Simulation summary

[HSE06] monoclinic hafnium oxide, Ti substitutional on Hf next to a Ca substitutional on Hf: metastable transition level above valence band (-1/-2) = 1.04 eV, metastable transition level below conduction band (-1/-2) = 4.65 eV